Simulation summary

## HfV2InC (space group P4/mmm)
SevenNet-0 (machine-learned potential) results
unit-cell volume (Z = 1): 74.64 Å³